monoclinic Bi2InPd7As2 (C2/m) by r2SCAN => absolute value of the nuclear quadrupole coupling constant of arsenic 49.2 MHz, max. NQR freq. (As) 24.6 MHz
tetragonal Ni2PdTi3 (P4/mmm) by r2SCAN+rVV10 => E_f -0.39 eV per atom
monoclinic MoNpSr2O6 (P2_1/c) by r2SCAN+U => number of electrons in occupied 6d states per Np atom 1.7, barycentre of the filled part of the Np 6d band referenced to the valence band edge Ev -4.69 eV, number of electrons in occupied 5f states per Np atom 3.7, barycentre of the filled part of the Np 5f band referenced to the valence band edge Ev -2.19 eV, number of electrons in occupied 4d states per Mo atom 4.0, barycentre of the filled part of the Mo 4d band referenced to the valence band edge Ev -3.17 eV
trigonal SnGe5 (P3m1), P = 3 GPa by r2SCAN => minimum optical phonon frequency ω_min at the Γ point (imaginary modes negative) 46.66 cm-1
C15H20N2O (Cc) by r2SCAN+rVV10 => electric field gradient Vzz at O 14.6 ×10²¹ V/m², O quadrupolar asymmetry parameter ηQ 0.57, absolute value of the nuclear quadrupole coupling constant of oxygen 9.06 MHz, max. NQR freq. (O) 2.58 MHz
triclinic Fe2V13 (P-1) by r2SCAN => average Bader volume per V atom 12.4 Å³, average Bader volume per Fe atom 15.6 Å³
rhombohedral BiSrO3 (R3), conduction-band electrons by r2SCAN + spin-orbit coupling => Seebeck coefficient at 600 K and a carrier concentration of 1e+18 cm⁻³ -781 μV K⁻¹, Seebeck coefficient at 600 K and a carrier concentration of 1e+19 cm⁻³ -583 μV K⁻¹, Seebeck coefficient at 600 K and a carrier concentration of 1e+20 cm⁻³ -384 μV K⁻¹, Seebeck coefficient at 600 K and a carrier concentration of 1e+21 cm⁻³ -185 μV K⁻¹
orthorhombic Ir2Ba5O10 (C222_1), (010) slab, terminated by Ba (out of Ba3Ir2), with O, 4 O, Ba2Ir2 (out of Ba3Ir2) and 2 O beneath, from the bulk band edges by HSE06 => surface ionization energy 3.91 eV
rhombohedral AcMoB2O6 (R-3) by r2SCAN+U => E_f -2.89 eV per atom
monoclinic BiZnS2Cl (C2/m) by SevenNet-l3i5 (machine-learned potential) (remark: without LO-TO splitting) => highest-frequency Γ mode without LO–TO splitting 303 cm-1
monoclinic GeCl2 (C2/c) by r2SCAN+rVV10 => band-gap shift per unit pressure -207 meV/GPa, computed band-gap deformation potential dE_g/d ln V 1.90 eV, computed direct band gap deformation potential ∂Eg,dir/∂ln V 1.90 eV, bulk modulus of elasticity 9.2 GPa
orthorhombic Pt6Pd5Mn (Immm) by r2SCAN => number of electrons in occupied 3d states per Mn atom 5.4, occupied Mn 3d band centre relative to EF -2.82 eV, number of electrons in occupied 4d states per Pd atom 9.3, occupied Pd 4d band centre relative to EF -2.81 eV, number of electrons in occupied 5d states per Pt atom 9.0, occupied Pt 5d band centre relative to EF -3.15 eV
hexagonal Rh6CaAs4 (P-6m2), Sn incorporated on the As sublattice (Sn_{As}) (9-fold site), 1/12 substitution by PBEsol => DOS within ~0.4 eV of EF 0.481 states/eV per atom
rhombohedral InSiTe3 (R-3) by r2SCAN+rVV10 => bulk elastic modulus 27 GPa
Zr2TeSe3 (C2/m) by r2SCAN+rVV10 => hull distance 6 meV per atom, cohesion energy 5.20 eV per atom, density 5.56 g cm⁻³, formation energy E_f calculated with spin–orbit coupling (SOC) -1.434 eV per atom
ScNi2B2C (I4/mmm) by r2SCAN => Sc 3d partial density of states at the Fermi level per eV per Sc atom 0.68, Ni 3d partial density of states at the Fermi level per eV per Ni atom 0.72, B 2p partial density of states at the Fermi level per eV per B atom 0.25, C 2p partial density of states at the Fermi level per eV per C atom 0.11
monoclinic CrAgTeO6 (Cc) by r2SCAN => C46 -2.4 GPa
orthorhombic ordered ZnSe0.5S0.5 (Pna2_1) by r2SCAN+rVV10 => cell volume per atom 20.9 Å^3/atom
monoclinic ordered AuTe0.5S1.5 (Cc) by HSE06 => computed minimum vertical band gap 1.554 eV
Sc4Sn7Sb4S24 (C2/m) by HSE06+D3 => magnetization M 0.00 μB per atom
monoclinic C14H16O2 (P2_1) by r2SCAN+rVV10 => me*[010] 4.2 m₀, me* (7° from [10−1]) 11 m₀
orthorhombic UB2C (Pmma) by r2SCAN => free-carrier plasma frequency 2.72 eV, Fermi velocity vF (rms) 2.73 ×10⁵ m/s, ρ·λ 19.5 ×10⁻¹⁶ Ω m², lowest plasma frequency ωp 1.70 eV, maximum plasma frequency 3.62 eV, ρλ along the most favorable axis 12.3 ×10⁻¹⁶ Ω m²
orthorhombic RhLa4Se3 (Cmmm) by r2SCAN+rVV10 (remark: metallic, and in good metals electrons carry most of the heat) => K/G 2.20, longitudinal elastic wave velocity (vl) 4.04 km/s, transverse sound velocity 2.15 km/s, vm 2.40 km/s, Debye temp. 235 K, glass limit of κ_lat 0.50 W m⁻¹ K⁻¹
orthorhombic ordered Ga0.5Al0.5As0.25P0.5Sb0.25 (Cmm2) by PET-OMAD-S (machine-learned potential) => Hill-averaged shear modulus GH 37.11 GPa, polycrystalline Young's modulus (Hill) 94.08 GPa, largest normal-mode wavenumber at the simulation cell's Brillouin-zone center 401.4 cm-1, excess enthalpy over a mechanical mixture of Cmm2 Ga2Al2As3Sb and Cmm2 Ga2Al2P3Sb 2.414 meV per atom, νH 0.268, empirical Vickers hardness estimate 5.603 GPa
rhombohedral CrPdO2 (R-3m) by RPBE => bulk elastic modulus 154 GPa
monoclinic AuPd8Sb2 (C2/m) by r2SCAN => DOS(EF) (with SOC) 0.48 per eV per atom
orthorhombic Al2Ga2As2O9 (Pbam), vanadium incorporated on the As sublattice, at the chemical potential limit most favorable to the defect by r2SCAN with HSE06 band edges => E_f(q = 0, EF = E_VBM) 2.05 eV, E_f(q = -1, EF = E_VBM) 5.75 eV, E_f(q = -3, EF = E_VBM) 14.57 eV
tetragonal GaNi4Sc5 (P4/mmm) by r2SCAN => Sc–Ni nearest-neighbor distance 2.71 Å, Sc–Ga nearest-neighbor distance 2.88 Å
cubic Mg3NF3 (100) covered by hexagonal MoP (10-11) by r2SCAN+rVV10 => smallest cross-interface atomic separation 2.27 Å, interface dipole 1.32 eV
trigonal Zn3CaSSe3 (P3m1) by PET-MAD-S 1.6 (machine-learned potential) (remark: without LO-TO splitting) => highest-frequency Γ mode without LO–TO splitting 320 cm-1
Mg6Ti9N16 (P2/m) by r2SCAN => bulk elastic modulus 205 GPa
Ca2YNbO6 (P21/c), holes by HSE06 + spin-orbit coupling => (S²σ/τ)_max at T = 300 K 19 ×10¹⁰ W/(m K² s)